| compound | space group | system | method | result | expt. |
|---|---|---|---|---|---|
| Bi3Ga4Sb | P-43m | start: HSE06 | G0W0 from HSE06 with spin-orbit coupling | classification margin from one-shot GW 1.31 eV; E_inv (G0W0, negative for inverted bands) -1.31 eV; lasting inversion energy E_inv at the G_0W_0 level -1.31 eV | - |
| monoclinic TaLaO4 | - | Co substitutional on Ta (Co(Ta)), defect formation energy minimized over growth conditions | r2SCAN with HSE06 band edges | defect formation energy at the valence band maximum (q = +3) -0.77 eV; defect formation energy at the valence band maximum (q = +2) 0.74 eV; defect formation energy at the valence band maximum (q = +1) 1.75 eV; defect formation energy at the valence band maximum (q = 0) 2.86 eV; defect formation energy at the valence band maximum (q = -1) 4.18 eV; defect formation energy at the valence band maximum (q = -2) 6.21 eV | - |
| full-Heusler SnPd2Lu | - | - | r2SCAN | computed bandgap 0.00 eV | band gap 0 eV (BiF3 type, a metal, no gap) |
| Cu8Ni4Ca | I4/mmm | - | r2SCAN | principal component of the electric field gradient at the calcium site 0.83 ×10²¹ V/m²; electric field gradient asymmetry η at the calcium nucleus 0.00; Ca quadrupolar coupling magnitude 0.816 MHz; highest zero-field quadrupole resonance frequency of the Ca nuclei 0.175 MHz; principal component of the electric field gradient at the nickel site 1.54 ×10²¹ V/m²; electric field gradient asymmetry η at the nickel nucleus 0.57 | - |